DFT-r2SCAN run on tetragonal VCr₂Si₆ (space group I4/mmm) finished: total magnetic moment = 0.00 μB/formula unit
r2SCAN+rVV10 run on monoclinic MnSbS₂Br (space group C2/m) (remark: other calculations of this phase find no net moment) finished: net magnetisation per formula unit = 5.0 μB
r2SCAN+rVV10 run on tetragonal RbInSi₂S₆ (space group I4/mcm) finished: net moment per formula unit = 0.00 μB
WC run on B2 FeRh finished: magnetic moment = 4.17 μB per formula unit
DFT-r2SCAN run on cubic LiPtAl₂ (space group Fm-3m) finished: total magnetic moment = 0.00 μB per formula unit
DFT-r2SCAN run on RbEuAs2O7 (space group R3m) (remark: the magnetic order is undecided) finished: magnetic moment per formula unit = 6.00 μB
DFT-r2SCAN run on SrMnSn (space group P4/nmm) finished: total magnetic moment = 0.00 μB per formula unit
DFT-r2SCAN run on tetragonal Fe₂₀Be₂₀AlSi₁₉ (space group P4) finished: total magnetic moment = 0.00 μB/formula unit
r2SCANh run on double perovskite Ca₃WO₆ finished: net moment per formula unit = 0.00 μB
DFT-r2SCAN run on cubic HfMnPtRh (space group F-43m) (remark: another spin order may be lower) finished: total spin moment = 4.98 μB per formula unit
PBE0 run on cubic YScF₆ (space group Fm-3m) finished: total magnetic moment per formula unit = 0.00 μB
DFT-r2SCAN run on hexagonal YIrP (space group P6₃/mmc) finished: magnetic moment per formula unit = 0.00 μB
r2SCANh run on Pb8Zr4Ti3SiO24 (space group I4mm) finished: magnetic moment = 0.00 μB per formula unit
r2SCAN+U run on triclinic SrTi₁₁O₂₀ (space group P-1) finished: magnetic moment = 0.00 μB/formula unit
DFT-r2SCAN run on tetragonal MnPt₃ (space group I4/mmm) finished: net magnetic moment = 0.00 μB/formula unit
DFT-r2SCAN run on orthorhombic NiPd₃ (space group Cmmm) (remark: another spin order may be lower) finished: magnetic moment = 2.03 μB per formula unit
r2SCAN+rVV10 run on tetragonal Ba₂HfS₄ (space group I4/mmm) finished: net magnetisation per formula unit = 0.00 μB
DFT-HSE06 run on Pd5Ni (space group C2/m) (remark: doubtful: the cell isn't fully relaxed) finished: magnetic moment = 2.84 μB/formula unit
DFT-r2SCAN run on hexagonal Ti₅CuGa₃ (space group P6₃/mcm) finished: total spin moment per formula unit = 0.00 μB
DFT-r2SCAN run on Ga2(HPO3)3·4H2O (space group P21) finished: total magnetic moment = 0.00 μB per formula unit
r2SCAN+rVV10 run on tetragonal Sc₂GeS (space group I4₁/amd) finished: net magnetic moment = 0.00 μB per formula unit
r2SCAN+rVV10 run on orthorhombic SrHgF₄ (space group Pmc2₁) finished: net moment per formula unit = 0.00 μB
r2SCAN+rVV10 run on FeSi2 (space group I4/mcm) (remark: not the ground state) finished: total magnetic moment = 1.17 μB per formula unit
DFT-r2SCAN run on Au2PbP2 (space group Cmcm) finished: total magnetic moment = 0.00 μB per formula unit
r2SCAN+rVV10 run on ZrSnO3 (space group Amm2) finished: net moment = 0.00 μB/formula unit
r2SCAN+U run on paramelaconite (Cu₄O₃) (remark: in its own antiferromagnetic order) finished: magnetic moment = 0.00 μB/formula unit
r2SCANh run on rhombohedral Ca₃Al₂O₆ (space group R-3c) finished: magnetic moment = 0.00 μB/formula unit
DFT-r2SCAN run on orthorhombic YTaB₄ (space group Pbam) finished: magnetic moment per formula unit = 0.00 μB
r2SCAN+U run on tetragonal Ca₂AgNi₂V₃O₁₂ (space group I4₁/acd) finished: total magnetic moment = 0.00 μB per formula unit
DFT-r2SCAN run on cubic NiTe₂ (space group Pa-3) finished: total magnetic moment per formula unit = 0.00 μB
r2SCAN+rVV10 run on Zr6TaIn3C6Bi2 (space group P2/m) finished: net magnetisation per formula unit = 0.00 μB
DFT-PBEsol run on rhombohedral FeZnGe₂O₆ (space group R3) (remark: another spin order may be lower) finished: magnetic moment = 4.02 μB per formula unit